Calculated properties

ThB$_{12}$ (Fm-3m); DFT (r2SCAN); heat of formation: -0.26 eV atom⁻¹